Computed values

We ran r2SCAN+U, scaled to measurement on Mg2O3Zn (Cmc2_1, No. 36) and found that its photoluminescence (PL) emission energy of divalent manganese from r2SCAN with a Hubbard U correction is 2.44 eV. When As3O12SbSr2 (C2/m, No. 12) (ion: Mn2+, site: Sr) is calculated with r2SCAN+U, scaled to measurement, the photoluminescence (PL) emission energy of divalent manganese from r2SCAN with a Hubbard U correction is 2.53 eV.